{"formula": "rock salt silver(I) bromide", "sg": "No. 225", "xc": "DFT (PBEsol)", "volume of the unit cell (Z = 4) [Å³]": 182.9}
{"formula": "Zn2SnSe4", "sg": "No. 121", "xc": "SevenNet-0 (machine-learned potential)", "volume of the unit cell [Å³]": 373.7, "number of formula units Z": 2}
{"formula": "VCoSi", "sg": "Pnma", "xc": "PET-OMat-S (machine-learned potential)", "volume of the unit cell (Z = 4) [Å³]": 144.8}
{"formula": "CsNaCd2Sb2", "sg": "No. 164", "xc": "DFT (PBEsol)", "volume of the unit cell [Å³]": 188.8, "number of formula units Z": 1}
{"formula": "IrAgZn4Si2", "sg": "No. 187", "xc": "DFT (r2SCAN)", "volume of the unit cell [Å³]": 122.6, "number of formula units Z": 1}
{"formula": "HfWN2", "sg": "No. 187", "xc": "DFT (PBEsol)", "volume of the unit cell [Å³]": 43.10, "number of formula units Z": 1}
{"formula": "La4PtO8", "sg": "No. 65", "xc": "DFT (r2SCAN)", "volume of the unit cell [Å³]": 377.0, "number of atoms in the cell": 26}
{"formula": "SbAsSe3", "sg": "P3m1", "xc": "r2SCAN+rVV10", "volume of the unit cell [Å³]": 127.1, "number of formula units Z": 1}
{"formula": "MoVIr2", "sg": "No. 123", "xc": "DFT (r2SCAN)", "volume of the unit cell (4 atoms) [Å³]": 56.79}
{"formula": "CsKNa2TeSe", "sg": "No. 6", "xc": "hybrid DFT (HSE06)", "volume of the unit cell (12 atoms) [Å³]": 418.4}
{"formula": "B1 niobium(IV) carbide", "xc": "DFT (r2SCAN)", "volume of the unit cell (Z = 4) [Å³]": 90.08}
{"formula": "CsCl-type ruthenium monosilicide", "xc": "hybrid DFT (HSE06)", "volume of the unit cell [Å³]": 24.38, "number of atoms in the cell": 2, "volume per atom [Å³]": 12.19}
{"formula": "KMn2N2", "sg": "I4/mmm", "xc": "DFT (r2SCAN)", "volume of the unit cell (10 atoms) [Å³]": 151.4}
{"formula": "ferrous oxide", "sg": "No. 63", "xc": "r2SCAN+U", "volume of the unit cell (16 atoms) [Å³]": 164.2}
{"formula": "SnPb3Se2Te2", "sg": "No. 42", "xc": "PET-OMat-S (machine-learned potential)", "volume of the unit cell (32 atoms) [Å³]": 1057}
{"formula": "Cs3In2Br7", "sg": "No. 139", "xc": "r2SCAN+rVV10", "volume of the unit cell [Å³]": 917.0, "number of atoms in the cell": 24}